At the DFT-r2SCAN level, Mg2CuAuBi2 (Pm) shows an average partial charge on magnesium by Bader partitioning of 1.59 e, an average partial charge on copper by Bader partitioning of -0.70 e, an average partial charge on gold by Bader partitioning of -1.50 e and an average partial charge on bismuth by Bader partitioning of -0.49 e.
At the r2SCAN+U level, HgNi2TeO6 (R3, rhombohedral) shows an E_f of -1.07 eV per atom.
According to DFT-r2SCAN, the W-Rh-Pt compound W5Rh6Pt (Immm, orthorhombic) has a mean ε2 over 800–2500 nm (interband only, no Drude term) of 71.
According to DFT-r2SCAN, NaCN2H (Pbcm) has an electron effective mass m* of 0.71 mₑ.
According to r2SCAN + spin-orbit coupling, glaserite-type K3NaMo2O8 (P-3m1, trigonal) has a SOC-induced valence-band spin splitting of 0.00 meV, a linear spin-splitting coefficient for holes of 0.00 eV Å, an energy separation of the spin-split conduction bands of 0.00 meV and a CB spin-splitting coefficient α of 0.00 eV Å.
According to DFT-PBEsol, RbKTl2Ag4Te4 (C2/m, monoclinic) has a lowest zone-center optical phonon frequency (negative if imaginary) of 26.74 cm-1.
At the DFT-r2SCAN level, the Ba-Cu-Be compound BaCuBe12 (Fm-3c, cubic) shows a K_0 of 89 GPa.
According to PET-OMat-S (machine-learned potential), the iron cobalt nickel boride Fe4CoNiB4 (C2/m, monoclinic) has a K_0 of 227 GPa.
According to DFT-r2SCAN, the Cr-Al compound CrAl5 (R-3c, rhombohedral) has a Re(ε) at 633 nm of 9.7 and an imaginary permittivity ε″ at 633 nm of 40.
At the r2SCAN+rVV10 level, Th6PSe3S2 (C2/m, monoclinic) shows an electronic density of states at the Fermi level N(E_F) of 0.59 per eV per atom.
At the DFT-r2SCAN level, the Y-Pt compound Y5Pt4 (Pnma, orthorhombic) shows a shear modulus G of 18.2 GPa, a modulus of elasticity of 51.4 GPa, a transverse contraction ratio of 0.41, a ρ_calc of 9.79 g/cm3, a K of 93.1 GPa and a Ranganathan–Ostoja-Starzewski anisotropy index of 0.46.
According to r2SCAN+rVV10, Ni(111) on In2O3(11−20) (corundum structure) (remark: this method failed a lab check: a work of adhesion's change between two substrates) has a W_sep of 1.84 J m⁻², an adhesion work (no more than twice the surface energy of the metal) of 1.84 J m⁻² and an equilibrium wetting angle θ_eq of 105 deg.
At the DFT-r2SCAN level, the thorium nickel arsenide ThNiAs (I4_1md, tetragonal) shows an average partial charge on thorium by Bader partitioning of 1.76 e, an average partial charge on nickel by Bader partitioning of -0.60 e and an average partial charge on arsenic by Bader partitioning of -1.16 e.
According to DFT-r2SCAN, the manganese rhodium sulfide MnRh2S4 (Fd-3m, cubic) has a mean force-constant self-term for Mn of 110 N/m, a mean force-constant self-term for Rh of 274 N/m and a mean force-constant self-term for S of 172 N/m.
According to r2SCAN + spin-orbit coupling, C15H13ClN2S (P-1, triclinic) has a SOC-induced valence-band spin splitting of 0.00 meV, a linear spin-splitting coefficient for holes of 0.00 eV Å, an energy separation of the spin-split conduction bands of 0.00 meV and a CB spin-splitting coefficient α of 0.00 eV Å.
According to DFT-HSE06, the thorium tantalum nitride ThTaN3 (Pnma, orthorhombic) has a computed bandgap energy of 1.52 eV.
According to DFT-r2SCAN, TbPtSb (F-43m) (remark: signs depend on the cell's orientation) has an e14 coefficient of 0.33 C/m2.
At the r2SCAN+rVV10 level, CsTmSiS4 (P2_12_12_1, orthorhombic) (600 K) shows a phonon frequency below which 50% of the heat is carried for a grain size of 100 nm of 43 cm-1 and a phonon frequency below which 90% of the heat is carried for a grain size of 100 nm of 176 cm-1.
At the r2SCAN+rVV10 and r2SCAN level, K2GeAs2 (Ibam, orthorhombic) shows a frequency of the most intense IR-active phonon of 223 cm-1, an absolute infrared intensity of the most intense band of 484 km/mol, a total intensity of the IR-active modes of 851 km/mol and an ω_LO,max of 274 cm-1.
At the DFT-r2SCAN level, the lanthanum aluminum germanide La2AlGe2 (C2/c, monoclinic) shows a Ge 4s PDOS per atom integrated over occupied states of 1.3, a germanium 4s band centre (filled states only, Fermi level at zero) of -8.29 eV, a Ge 4p PDOS per atom integrated over occupied states of 2.8 and a germanium 4p band centre (filled states only, Fermi level at zero) of -2.39 eV.
At the r2SCAN+U level, Sr3Nb2VO9 (P-3m1) shows a K/μ of 1.65, a longitudinal wave speed c_L of 7.20 km/s, a transverse speed of sound of 4.17 km/s, an average speed of sound of 4.63 km/s, a Debye temperature θ_D of 589 K and a minimum lattice thermal conductivity of 1.6 W m⁻¹ K⁻¹.
According to DFT-r2SCAN, RbCO2N5 (Cc, monoclinic) has a K/μ of 2.00, a longitudinal wave speed c_L of 3.23 km/s, a transverse speed of sound of 1.77 km/s, an average speed of sound of 1.97 km/s, a Debye temperature θ_D of 237 K and a minimum lattice thermal conductivity of 0.62 W m⁻¹ K⁻¹.
At the r2SCAN with HSE06's shift level, amorphous 76Ta2O5-13Ga2O3-11Nb2O5 (mol%) (remark: a learned potential made the glass) shows a computed Tauc gap energy E_T of 4.601 eV and a refractive index at 633 nm of 2.071.
At the r2SCAN+U level, the zirconium vanadium oxide Zr15VO32 (P1, triclinic) shows an electron effective mass m* of 38.00 mₑ.
At the DFT-HSE06 level, the zirconium niobium carbide Zr4NbC5 (I4/m, tetragonal) shows an E_f of -0.97 eV per atom.
According to r2SCAN+U, a substitutionally disordered alloy of YTixMn1−xO3 (x = 0.75) (Pnma, orthorhombic) has a mean nearest-neighbor Ti–O bond distance of 2.03 Å and a mean nearest-neighbor Mn–O bond distance of 2.15 Å.
At the DFT-HSE06 level, the strontium iron ruthenium oxide Sr4Fe3RuO12 (P4/mmm, tetragonal) shows a maximum absolute local magnetic moment on Fe (atomic-sphere integration) of 3.93 Bohr magnetons and a maximum absolute local magnetic moment on Ru (atomic-sphere integration) of 1.50 Bohr magnetons.
According to r2SCAN+U, RbVO(PO4) (P212121) (at 600 K) has a lattice thermal conductivity along [010] of 0.88 W m⁻¹ K⁻¹ and a lattice part of the thermal conductivity along c of 0.86 W m⁻¹ K⁻¹.
According to DFT-r2SCAN, KZn4Sb3O12 (R3, rhombohedral) has a Kurtz–Perry effective second-harmonic generation coefficient d_KP of 1.15 pm/V, a largest nonlinear optical coefficient d with fundamental and second harmonic polarised in the same direction of 1.67 pm/V and a Miller δ of 0.056 pm/V.
According to r2SCAN+rVV10, the cesium bismuth uranium sulfide Cs3BiU2S9 (P-3m1, trigonal) has a mean atoms-in-molecules (AIM) basin volume for Cs of 34.9 Å^3, a mean atoms-in-molecules (AIM) basin volume for Bi of 21.1 Å^3, a mean atoms-in-molecules (AIM) basin volume for U of 17.5 Å^3 and a mean atoms-in-molecules (AIM) basin volume for S of 30.0 Å^3.
At the DFT-r2SCAN level, ScNi4Sb (F-43m) shows a magnetic moment per atom of 0.00 μ_B/atom.
At the DFT-r2SCAN level, M'-fergusonite HoTaO4 (remark: without LO-TO splitting) shows a highest phonon wavenumber at q = 0 (without LO–TO splitting) of 819 cm-1.